rhombohedral YNaSe<sub>2</sub> [R-3m, rhombohedral]
functional: r2SCAN+rVV10
density-of-states mass of the electrons: 1.35 mₑ
electron mass in the lightest direction: 0.47 mₑ
electron mass in the heaviest direction: 0.68 mₑ
electrons' distance to the next band at their edge: 2.80 eV
density-of-states mass of the holes: 1.56 mₑ
hole mass in the lightest direction: 0.62 mₑ

ordered chalcopyrite zinc tin diphosphide
functional: r2SCAN+rVV10
density-of-states mass of the electrons: 0.11 mₑ
electron mass in the lightest direction: 0.11 mₑ
electron mass in the heaviest direction: 0.12 mₑ
electrons' distance to the next band at their edge: 0.28 eV
density-of-states mass of the holes: 1.29 mₑ
hole mass in the lightest direction: 0.40 mₑ